DFT results

Ti<sub>2</sub>MnMgO<sub>6</sub> [No. 146], (2-1-13)-oriented surface
functional: r2SCAN+U
E<sub>ads</sub> (H<sub>2</sub>O, metal/metalloid ion site): -1.58 eV
E<sub>ads</sub> (CO, metal/metalloid ion site): -0.65 eV
E<sub>ads</sub>(CO) − E<sub>ads</sub>(H<sub>2</sub>O) on a metal or metalloid ion: 0.93 eV